MoNb3 (Fm-3m) | DFT (r2SCAN) | volume-normalised absorption cross-section of a small spherical particle in water over 400–700 nm 11 μm²/μm³ | volume-normalised absorption cross-section of a small spherical particle in water over 700–1350 nm 4.1 μm²/μm³
Ga12ScY3 (P4/mmm) | DFT (r2SCAN) | volume-normalised absorption cross-section of a small spherical particle in water over 400–700 nm 9.8 μm²/μm³ | volume-normalised absorption cross-section of a small spherical particle in water over 700–1350 nm 3.7 μm²/μm³
AgTe2Se4 (P-1) | r2SCAN+rVV10 | volume-normalised absorption cross-section of a small spherical particle in water over 400–700 nm 10 μm²/μm³ | volume-normalised absorption cross-section of a small spherical particle in water over 700–1350 nm 3.7 μm²/μm³
TiNb4Zn (P4/mmm) | DFT (r2SCAN) | volume-normalised absorption cross-section of a small spherical particle in water over 400–700 nm 13 μm²/μm³ | volume-normalised absorption cross-section of a small spherical particle in water over 700–1350 nm 3.7 μm²/μm³
Hf6RhSb2 (P-62m) | DFT (r2SCAN) | volume-normalised absorption cross-section of a small spherical particle in water over 400–700 nm 14 μm²/μm³ | volume-normalised absorption cross-section of a small spherical particle in water over 700–1350 nm 4.2 μm²/μm³
Ba3Mg4In2 (C2/m) | DFT (r2SCAN) | volume-normalised absorption cross-section of a small spherical particle in water over 400–700 nm 24 μm²/μm³ | volume-normalised absorption cross-section of a small spherical particle in water over 700–1350 nm 6.6 μm²/μm³
Rh5Y2B4 (Fmmm) | DFT (r2SCAN) | volume-normalised absorption cross-section of a small spherical particle in water over 400–700 nm 18 μm²/μm³ | volume-normalised absorption cross-section of a small spherical particle in water over 700–1350 nm 4.4 μm²/μm³
Al2LaSr2Sb4 (C2/m) | r2SCAN+rVV10 | volume-normalised absorption cross-section of a small spherical particle in water over 400–700 nm 9.7 μm²/μm³ | volume-normalised absorption cross-section of a small spherical particle in water over 700–1350 nm 5.6 μm²/μm³
Y5TaN6 (C2/m) | DFT (r2SCAN) | volume-normalised absorption cross-section of a small spherical particle in water over 400–700 nm 11 μm²/μm³ | volume-normalised absorption cross-section of a small spherical particle in water over 700–1350 nm 32 μm²/μm³
Al8Si (I4/mmm) | DFT (r2SCAN) | volume-normalised absorption cross-section of a small spherical particle in water over 400–700 nm 2.9 μm²/μm³ | volume-normalised absorption cross-section of a small spherical particle in water over 700–1350 nm 0.93 μm²/μm³
α-AlYbB4 | DFT (r2SCAN) | volume-normalised absorption cross-section of a small spherical particle in water over 400–700 nm 19 μm²/μm³ | volume-normalised absorption cross-section of a small spherical particle in water over 700–1350 nm 5.7 μm²/μm³
TiZrAsP (P63mc) | DFT (r2SCAN) | volume-normalised absorption cross-section of a small spherical particle in water over 400–700 nm 14 μm²/μm³ | volume-normalised absorption cross-section of a small spherical particle in water over 700–1350 nm 5.5 μm²/μm³
TlRu2Th2 (Cmmm) | DFT (r2SCAN) | volume-normalised absorption cross-section of a small spherical particle in water over 400–700 nm 11 μm²/μm³ | volume-normalised absorption cross-section of a small spherical particle in water over 700–1350 nm 5.0 μm²/μm³
Ga3Pd2Ca (P6/mmm) | DFT (r2SCAN) | volume-normalised absorption cross-section of a small spherical particle in water over 400–700 nm 28 μm²/μm³ | volume-normalised absorption cross-section of a small spherical particle in water over 700–1350 nm 4.5 μm²/μm³
IrZrHf2 (Cmcm) | DFT (r2SCAN) | volume-normalised absorption cross-section of a small spherical particle in water over 400–700 nm 15 μm²/μm³ | volume-normalised absorption cross-section of a small spherical particle in water over 700–1350 nm 5.1 μm²/μm³
Sr2Pt (P-62m) | DFT (r2SCAN) | volume-normalised absorption cross-section of a small spherical particle in water over 400–700 nm 32 μm²/μm³ | volume-normalised absorption cross-section of a small spherical particle in water over 700–1350 nm 6.3 μm²/μm³
NbTi3 (Pmmn) | DFT (r2SCAN) | volume-normalised absorption cross-section of a small spherical particle in water over 400–700 nm 11 μm²/μm³ | volume-normalised absorption cross-section of a small spherical particle in water over 700–1350 nm 4.4 μm²/μm³
PdRh4Ru (P4/mmm) | DFT (r2SCAN) | volume-normalised absorption cross-section of a small spherical particle in water over 400–700 nm 6.6 μm²/μm³ | volume-normalised absorption cross-section of a small spherical particle in water over 700–1350 nm 1.4 μm²/μm³
RhVTi2 (P4/mmm) | DFT (r2SCAN) | volume-normalised absorption cross-section of a small spherical particle in water over 400–700 nm 12 μm²/μm³ | volume-normalised absorption cross-section of a small spherical particle in water over 700–1350 nm 4.0 μm²/μm³
VHf6As2 (P-62m) | DFT (r2SCAN) | volume-normalised absorption cross-section of a small spherical particle in water over 400–700 nm 14 μm²/μm³ | volume-normalised absorption cross-section of a small spherical particle in water over 700–1350 nm 4.4 μm²/μm³
In3Rh2Mg4 (C2/m) | DFT (r2SCAN) | volume-normalised absorption cross-section of a small spherical particle in water over 400–700 nm 18 μm²/μm³ | volume-normalised absorption cross-section of a small spherical particle in water over 700–1350 nm 6.1 μm²/μm³
NiTbC2 (Amm2) | DFT (r2SCAN) | volume-normalised absorption cross-section of a small spherical particle in water over 400–700 nm 15 μm²/μm³ | volume-normalised absorption cross-section of a small spherical particle in water over 700–1350 nm 7.2 μm²/μm³
Fe2Al3 (I4/mmm) | DFT (r2SCAN) | volume-normalised absorption cross-section of a small spherical particle in water over 400–700 nm 12 μm²/μm³ | volume-normalised absorption cross-section of a small spherical particle in water over 700–1350 nm 4.5 μm²/μm³
Ag5RhLa6 (Cmmm) | DFT (r2SCAN) | volume-normalised absorption cross-section of a small spherical particle in water over 400–700 nm 22 μm²/μm³ | volume-normalised absorption cross-section of a small spherical particle in water over 700–1350 nm 8.7 μm²/μm³